monoclinic CoRh₂Pt₈ [C2/m, no. 12] was studied in r2SCAN, where its energy above hull equals 7 meV/atom, its cohesive energy equals 5.61 eV/atom, its states at Fermi level equals 1.17 per eV per atom, its unenhanced Sommerfeld coefficient equals 30.2 mJ/(mol K²), its density equals 18.67 g/cm³ and its formation energy with spin-orbit coupling equals -0.056 eV/atom. Within r2SCAN, tetragonal Ba₂Ga₃Ge₅ [P4̄m2, no. 115] is found to have an energy above hull of 114 meV/atom, a cohesive energy of 3.55 eV/atom, a states at Fermi level of 0.28 per eV per atom, an unenhanced Sommerfeld coefficient of 6.6 mJ/(mol K²) and a density of 6.07 g/cm³. Within PBEsol+DMFT at 600 K with a fixed double counting, hexagonal Ti₂In₂N [P6₃/mmc, no. 194] (double counting: fixed, bands: pbesol, kelvin: 600) is found to have a magnetic ions' share of the states at the poorer edge of the gap by DMFT, taken as 0 if there is no gap or a wide band sets it of 0.00 % and an electronic heat capacity coefficient by DMFT of 8.15 mJ/(mol K²). Within PBEsol+DMFT, hexagonal Pd₂AsTe [P6̄m2, no. 187] is found to have an electronic heat capacity coefficient γ of 4.564 mJ/(mol K²). zircon-type LuCrO₄ was studied in PBEsol+DMFT, where its electronic heat capacity coefficient γ equals 40.188 mJ/(mol K²). Within r2SCAN, monoclinic Ta₂NbPt₈ [C2/m, no. 12] is found to have an energy above hull of 63 meV/atom, a cohesive energy of 6.87 eV/atom, a states at Fermi level of 0.41 per eV per atom, an unenhanced Sommerfeld coefficient of 10.7 mJ/(mol K²), a density of 19.15 g/cm³ and a formation energy with spin-orbit coupling of -0.687 eV/atom. Within r2SCAN, Pt2InGe [Pmmn] is found to have an energy above hull of 1 meV/atom, a cohesive energy of 4.99 eV/atom, a states at Fermi level of 0.34 per eV per atom, an unenhanced Sommerfeld coefficient of 3.16 mJ/(mol K²), a density of 12.94 g/cm³ and a formation energy with spin-orbit coupling of -0.544 eV/atom. Within r2SCAN, tetragonal Co₄Ni₅ [I4/m, no. 87] is found to have an energy above hull of 76 meV/atom, a cohesive energy of 4.63 eV/atom, a states at Fermi level of 0.94 per eV per atom, an unenhanced Sommerfeld coefficient of 19.98 mJ/(mol K²) and a density of 9.12 g/cm³. tetragonal Sc₂FePt (110) [P4/mmm, no. 123] (6.7 Å film) was studied in PBEsol+DMFT, where its electronic heat capacity coefficient γ equals 57.72 mJ/(mol K²). Within PBEsol+DMFT, tetragonal Zr₂CoAs₄ [P4̄m2, no. 115] is found to have an electronic heat capacity coefficient γ of 10.990 mJ/(mol K²). orthorhombic La₂Pd₅Ga₄ [Fmmm, no. 69] was studied in r2SCAN, where its energy above hull equals 51 meV/atom, its cohesive energy equals 4.42 eV/atom, its states at Fermi level equals 0.59 per eV per atom, its unenhanced Sommerfeld coefficient equals 15.2 mJ/(mol K²) and its density equals 8.47 g/cm³. Within r2SCAN, Ni2VGa [Fm-3m] is found to have a vibrational entropy (50 K) of 14.8 J/(mol K), a vibrational entropy (100 K) of 46.0 J/(mol K), a vibrational entropy (200 K) of 99.2 J/(mol K), a vibrational entropy (298 K) of 135.6 J/(mol K), a vibrational entropy (600 K) of 202.8 J/(mol K) and a vibrational entropy (1000 K) of 253.2 J/(mol K). amorphous La44Ti26Ca24W6 was studied in r2SCAN (remark: a learned potential made the glass; the alloy has partly unmixed), where its states at Fermi level equals 1.2 per eV per atom and its bare Sommerfeld coefficient equals 3.5 ×10⁻⁴ k_B/K per atom. Within r2SCAN+rVV10, quasi-harmonic to first order, at constant pressure, with the electrons' part, if any, rock-salt ScSb [Fm3̄m, no. 225] is found to have a heat capacity at constant pressure at 300 K by r2SCAN of 48.2 J/(mol K). cubic ScZrRhCu [F4̄3m, no. 216] (+0.75% biaxial strain in the (001) plane) was studied in PBEsol+DMFT, where its electronic heat capacity coefficient γ equals 6.932 mJ/(mol K²). Within r2SCAN, Ag₉In₄ with gold occupying 7 out of 36 silver sites is found to have a volume change on forming from the elements of -6.06 %, a heat of formation of -0.1016 eV/atom and an energy above competing phases of 0.031 eV/atom.